We ran HSE06+SOC on electrons in BaSb2Xe5F22 (Fmmm) and found that its Seebeck coefficient (1e+18 cm⁻³ doping, 600 K) is -615 uV/K, its Seebeck coefficient (1e+19 cm⁻³ doping, 600 K) is -417 uV/K, its Seebeck coefficient (1e+20 cm⁻³ doping, 600 K) is -224 uV/K and its Seebeck coefficient (1e+21 cm⁻³ doping, 600 K) is -49 uV/K.
We ran HSE06+SOC on mobile holes (h⁺) in La2ScSbO7 (Imma) and found that its Seebeck coefficient (1e+18 cm⁻³ doping, 600 K) is 683 uV/K, its Seebeck coefficient (1e+19 cm⁻³ doping, 600 K) is 485 uV/K, its Seebeck coefficient (1e+20 cm⁻³ doping, 600 K) is 293 uV/K and its Seebeck coefficient (1e+21 cm⁻³ doping, 600 K) is 131 uV/K.
When negative charge carriers (e⁻) in Y3AlC3 (Pmma) is calculated with HSE06+SOC, the Seebeck coefficient (1e+18 cm⁻³ doping, 600 K) is -1 uV/K, the Seebeck coefficient (1e+19 cm⁻³ doping, 600 K) is -1 uV/K and the Seebeck coefficient (1e+20 cm⁻³ doping, 600 K) is -1 uV/K.
When negative charge carriers (e⁻) in SrZnSn (P63/mmc) is calculated with HSE06+SOC, the Seebeck coefficient (1e+18 cm⁻³ doping, 600 K) is -27 uV/K, the Seebeck coefficient (1e+19 cm⁻³ doping, 600 K) is -30 uV/K, the Seebeck coefficient (1e+20 cm⁻³ doping, 600 K) is -58 uV/K and the Seebeck coefficient (1e+21 cm⁻³ doping, 600 K) is -107 uV/K.
We ran HSE06+SOC on negative charge carriers (e⁻) in HgCd2S3 (Cc) and found that its Seebeck coefficient (1e+18 cm⁻³ doping, 600 K) is -335 uV/K, its Seebeck coefficient (1e+19 cm⁻³ doping, 600 K) is -156 uV/K and its Seebeck coefficient (1e+20 cm⁻³ doping, 600 K) is -49 uV/K.
When negative charge carriers (e⁻) in CuTaO3 (C2/m) is calculated with r²SCAN+SOC, the Seebeck coefficient (1e+18 cm⁻³ doping, 600 K) is -768 uV/K, the Seebeck coefficient (1e+19 cm⁻³ doping, 600 K) is -570 uV/K, the Seebeck coefficient (1e+20 cm⁻³ doping, 600 K) is -371 uV/K and the Seebeck coefficient (1e+21 cm⁻³ doping, 600 K) is -166 uV/K.
When negative charge carriers (e⁻) in Sr4Sn4O11 (P1) is calculated with HSE06+SOC, the Seebeck coefficient (1e+18 cm⁻³ doping, 600 K) is -649 uV/K, the Seebeck coefficient (1e+19 cm⁻³ doping, 600 K) is -451 uV/K, the Seebeck coefficient (1e+20 cm⁻³ doping, 600 K) is -263 uV/K and the Seebeck coefficient (1e+21 cm⁻³ doping, 600 K) is -108 uV/K.
We ran r²SCAN+SOC on negative charge carriers (e⁻) in InGa3N4 (P3m1) and found that its Seebeck coefficient (1e+18 cm⁻³ doping, 600 K) is -337 uV/K, its Seebeck coefficient (1e+19 cm⁻³ doping, 600 K) is -157 uV/K and its Seebeck coefficient (1e+20 cm⁻³ doping, 600 K) is -50 uV/K.
We ran r²SCAN+SOC on mobile holes (h⁺) in BiInO2 (P63/mmc) (remark: The undoped crystal's own electrons and holes change the coefficient by 10 μV/K or more up to 10²¹ per cm³ at 300 K, up to 10²¹ at 600 K and up to 10²¹ at 900 K, and the second set's often at heavier doping and lower temperature too. Those values, of which some even have their sign reversed, hang on the overlap, and on giving electrons and holes the same relaxation time. r2SCAN can close a real gap) and found that its Seebeck coefficient (1e+18 cm⁻³ doping, 600 K) is 1 uV/K, its Seebeck coefficient (1e+19 cm⁻³ doping, 600 K) is 1 uV/K, its Seebeck coefficient (1e+20 cm⁻³ doping, 600 K) is 1 uV/K and its Seebeck coefficient (1e+21 cm⁻³ doping, 600 K) is -1 uV/K.
We ran HSE06+SOC on negative charge carriers (e⁻) in Y2Ti2O5Se2 (I4/mmm) and found that its Seebeck coefficient (1e+18 cm⁻³ doping, 600 K) is -625 uV/K, its Seebeck coefficient (1e+19 cm⁻³ doping, 600 K) is -427 uV/K, its Seebeck coefficient (1e+20 cm⁻³ doping, 600 K) is -230 uV/K and its Seebeck coefficient (1e+21 cm⁻³ doping, 600 K) is -57 uV/K.
We ran HSE06+SOC on mobile holes (h⁺) in alpha-HgI2 (P42/nmc) and found that its Seebeck coefficient (1e+18 cm⁻³ doping, 600 K) is 552 uV/K, its Seebeck coefficient (1e+19 cm⁻³ doping, 600 K) is 358 uV/K, its Seebeck coefficient (1e+20 cm⁻³ doping, 600 K) is 192 uV/K and its Seebeck coefficient (1e+21 cm⁻³ doping, 600 K) is 92 uV/K.
When negative charge carriers (e⁻) in CaZr4(PO4)6 (R-3) is calculated with r²SCAN+SOC (remark: The electrons are so heavy that they may hop rather than move in bands, which the calculation assumes), the Seebeck coefficient (1e+18 cm⁻³ doping, 600 K) is -761 uV/K, the Seebeck coefficient (1e+19 cm⁻³ doping, 600 K) is -562 uV/K, the Seebeck coefficient (1e+20 cm⁻³ doping, 600 K) is -363 uV/K and the Seebeck coefficient (1e+21 cm⁻³ doping, 600 K) is -157 uV/K.
When mobile holes (h⁺) in Ag2AsPSe4 (P1) is calculated with r²SCAN+SOC, the Seebeck coefficient (1e+18 cm⁻³ doping, 600 K) is 735 uV/K, the Seebeck coefficient (1e+19 cm⁻³ doping, 600 K) is 537 uV/K, the Seebeck coefficient (1e+20 cm⁻³ doping, 600 K) is 340 uV/K and the Seebeck coefficient (1e+21 cm⁻³ doping, 600 K) is 153 uV/K.
We ran r²SCAN+SOC on negative charge carriers (e⁻) in Sr3Ga2As4 (C2/c) (remark: The undoped crystal's own electrons and holes change the coefficient by 10 μV/K or more up to 10¹⁸ per cm³ at 900 K, and the second set's often at heavier doping and lower temperature too. Those values hang on the gap, and on giving electrons and holes the same relaxation time. r2SCAN usually makes a gap too narrow. HSE06 gives these bands a gap of 1.31 eV) and found that its Seebeck coefficient (1e+18 cm⁻³ doping, 600 K) is -583 uV/K, its Seebeck coefficient (1e+19 cm⁻³ doping, 600 K) is -388 uV/K, its Seebeck coefficient (1e+20 cm⁻³ doping, 600 K) is -216 uV/K and its Seebeck coefficient (1e+21 cm⁻³ doping, 600 K) is -102 uV/K.
When electrons in Cd(CH4N2S)2(SCN)2 (P-1) is calculated with HSE06+SOC, the Seebeck coefficient (1e+18 cm⁻³ doping, 600 K) is -735 uV/K, the Seebeck coefficient (1e+19 cm⁻³ doping, 600 K) is -537 uV/K, the Seebeck coefficient (1e+20 cm⁻³ doping, 600 K) is -340 uV/K and the Seebeck coefficient (1e+21 cm⁻³ doping, 600 K) is -147 uV/K.
When holes in SrBi6O4(PO4)4 (P-1) is calculated with HSE06+SOC (remark: The holes are so heavy that they may hop rather than move in bands, which the calculation assumes), the Seebeck coefficient (1e+18 cm⁻³ doping, 600 K) is 782 uV/K, the Seebeck coefficient (1e+19 cm⁻³ doping, 600 K) is 584 uV/K, the Seebeck coefficient (1e+20 cm⁻³ doping, 600 K) is 385 uV/K and the Seebeck coefficient (1e+21 cm⁻³ doping, 600 K) is 188 uV/K.
We ran r²SCAN+U+SOC on negative charge carriers (e⁻) in Zn2Ni3O8 (C2/m) (remark: The undoped crystal's own electrons and holes change the coefficient by 10 μV/K or more up to 10¹⁹ per cm³ at 900 K, and the second set's often at heavier doping and lower temperature too. Those values hang on the gap, and on giving electrons and holes the same relaxation time. HSE06 gives these bands a gap of 2.32 eV) and found that its Seebeck coefficient (1e+18 cm⁻³ doping, 600 K) is -782 uV/K, its Seebeck coefficient (1e+19 cm⁻³ doping, 600 K) is -584 uV/K, its Seebeck coefficient (1e+20 cm⁻³ doping, 600 K) is -388 uV/K and its Seebeck coefficient (1e+21 cm⁻³ doping, 600 K) is -201 uV/K.
We ran r²SCAN+SOC on electrons in Y2ZnS4 (Pnma) and found that its Seebeck coefficient (1e+18 cm⁻³ doping, 600 K) is -659 uV/K, its Seebeck coefficient (1e+19 cm⁻³ doping, 600 K) is -462 uV/K, its Seebeck coefficient (1e+20 cm⁻³ doping, 600 K) is -270 uV/K and its Seebeck coefficient (1e+21 cm⁻³ doping, 600 K) is -98 uV/K.
When mobile holes (h⁺) in Li8SiO6 (P63cm) is calculated with r²SCAN+SOC (remark: The holes are so heavy that they may hop rather than move in bands, which the calculation assumes), the Seebeck coefficient (1e+18 cm⁻³ doping, 600 K) is 860 uV/K, the Seebeck coefficient (1e+19 cm⁻³ doping, 600 K) is 662 uV/K, the Seebeck coefficient (1e+20 cm⁻³ doping, 600 K) is 464 uV/K and the Seebeck coefficient (1e+21 cm⁻³ doping, 600 K) is 266 uV/K.
We ran HSE06+SOC on mobile holes (h⁺) in double half-Heusler Ti2Ni2InSb and found that its Seebeck coefficient (1e+18 cm⁻³ doping, 600 K) is 124 uV/K, its Seebeck coefficient (1e+19 cm⁻³ doping, 600 K) is 530 uV/K, its Seebeck coefficient (1e+20 cm⁻³ doping, 600 K) is 354 uV/K and its Seebeck coefficient (1e+21 cm⁻³ doping, 600 K) is 163 uV/K.
We ran r²SCAN+SOC on negative charge carriers (e⁻) in laitakarite (Bi4Se3) (R-3m) (remark: The undoped crystal's own electrons and holes change the coefficient by 10 μV/K or more up to 10²⁰ per cm³ at 300 K, up to 10²¹ at 600 K and up to 10²¹ at 900 K, and the second set's often at heavier doping and lower temperature too. Those values hang on the overlap, and on giving electrons and holes the same relaxation time. r2SCAN can close a real gap. HSE06 gives these bands no gap) and found that its Seebeck coefficient (1e+18 cm⁻³ doping, 600 K) is -75 uV/K, its Seebeck coefficient (1e+19 cm⁻³ doping, 600 K) is -76 uV/K, its Seebeck coefficient (1e+20 cm⁻³ doping, 600 K) is -78 uV/K and its Seebeck coefficient (1e+21 cm⁻³ doping, 600 K) is -46 uV/K.
When mobile holes (h⁺) in PbTe (P63/mmc) is calculated with HSE06+SOC, the Seebeck coefficient (1e+18 cm⁻³ doping, 600 K) is 5 uV/K, the Seebeck coefficient (1e+19 cm⁻³ doping, 600 K) is 15 uV/K, the Seebeck coefficient (1e+20 cm⁻³ doping, 600 K) is 93 uV/K and the Seebeck coefficient (1e+21 cm⁻³ doping, 600 K) is 112 uV/K.
When holes in KBa4Sb3O (I4/mcm) is calculated with HSE06+SOC, the Seebeck coefficient (1e+18 cm⁻³ doping, 600 K) is 731 uV/K, the Seebeck coefficient (1e+19 cm⁻³ doping, 600 K) is 533 uV/K, the Seebeck coefficient (1e+20 cm⁻³ doping, 600 K) is 334 uV/K and the Seebeck coefficient (1e+21 cm⁻³ doping, 600 K) is 128 uV/K.
We ran HSE06+SOC on electrons in chalcopyrite AgAlS2 (I-42d) and found that its Seebeck coefficient (1e+18 cm⁻³ doping, 600 K) is -401 uV/K, its Seebeck coefficient (1e+19 cm⁻³ doping, 600 K) is -211 uV/K and its Seebeck coefficient (1e+20 cm⁻³ doping, 600 K) is -70 uV/K.
We ran HSE06+SOC on mobile holes (h⁺) in half-Heusler HfRhBi and found that its Seebeck coefficient (1e+18 cm⁻³ doping, 600 K) is 589 uV/K, its Seebeck coefficient (1e+19 cm⁻³ doping, 600 K) is 393 uV/K, its Seebeck coefficient (1e+20 cm⁻³ doping, 600 K) is 205 uV/K and its Seebeck coefficient (1e+21 cm⁻³ doping, 600 K) is 73 uV/K.
When mobile holes (h⁺) in CaTe2 (I4/mcm) is calculated with HSE06+SOC, the Seebeck coefficient (1e+18 cm⁻³ doping, 600 K) is 395 uV/K, the Seebeck coefficient (1e+19 cm⁻³ doping, 600 K) is 271 uV/K and the Seebeck coefficient (1e+20 cm⁻³ doping, 600 K) is 107 uV/K.
When negative charge carriers (e⁻) in Zn3GeF8 (Cm) is calculated with r²SCAN+SOC, the Seebeck coefficient (1e+18 cm⁻³ doping, 600 K) is -679 uV/K, the Seebeck coefficient (1e+19 cm⁻³ doping, 600 K) is -481 uV/K, the Seebeck coefficient (1e+20 cm⁻³ doping, 600 K) is -288 uV/K and the Seebeck coefficient (1e+21 cm⁻³ doping, 600 K) is -106 uV/K.
We ran HSE06+SOC on mobile holes (h⁺) in LiScGeO4 (Pnma) and found that its Seebeck coefficient (1e+18 cm⁻³ doping, 600 K) is 769 uV/K, its Seebeck coefficient (1e+19 cm⁻³ doping, 600 K) is 571 uV/K, its Seebeck coefficient (1e+20 cm⁻³ doping, 600 K) is 373 uV/K and its Seebeck coefficient (1e+21 cm⁻³ doping, 600 K) is 183 uV/K.
When negative charge carriers (e⁻) in Ca2NBr (R-3m) is calculated with HSE06+SOC, the Seebeck coefficient (1e+18 cm⁻³ doping, 600 K) is -622 uV/K, the Seebeck coefficient (1e+19 cm⁻³ doping, 600 K) is -424 uV/K, the Seebeck coefficient (1e+20 cm⁻³ doping, 600 K) is -232 uV/K and the Seebeck coefficient (1e+21 cm⁻³ doping, 600 K) is -82 uV/K.
When negative charge carriers (e⁻) in Rh2O3(II)-type Ga2O3 is calculated with HSE06+SOC, the Seebeck coefficient (1e+18 cm⁻³ doping, 600 K) is -404 uV/K, the Seebeck coefficient (1e+19 cm⁻³ doping, 600 K) is -213 uV/K and the Seebeck coefficient (1e+20 cm⁻³ doping, 600 K) is -70 uV/K.
When holes in Ca2PtO4 (Pbam) is calculated with HSE06+SOC, the Seebeck coefficient (1e+18 cm⁻³ doping, 600 K) is 738 uV/K, the Seebeck coefficient (1e+19 cm⁻³ doping, 600 K) is 540 uV/K, the Seebeck coefficient (1e+20 cm⁻³ doping, 600 K) is 343 uV/K and the Seebeck coefficient (1e+21 cm⁻³ doping, 600 K) is 157 uV/K.
When holes in LiNbO3-type PbZnO3 (R3c) is calculated with r²SCAN+SOC (remark: The undoped crystal's own electrons and holes change the coefficient by 10 μV/K or more up to 10¹⁹ per cm³ at 300 K, up to 10²⁰ at 600 K and up to 10²¹ at 900 K, and the second set's often at heavier doping and lower temperature too. Those values, of which some even have their sign reversed, hang on the gap, and on giving electrons and holes the same relaxation time. r2SCAN usually makes a gap too narrow. HSE06 gives these bands a gap of 1.19 eV), the Seebeck coefficient (1e+18 cm⁻³ doping, 600 K) is -149 uV/K, the Seebeck coefficient (1e+19 cm⁻³ doping, 600 K) is -101 uV/K, the Seebeck coefficient (1e+20 cm⁻³ doping, 600 K) is 328 uV/K and the Seebeck coefficient (1e+21 cm⁻³ doping, 600 K) is 224 uV/K.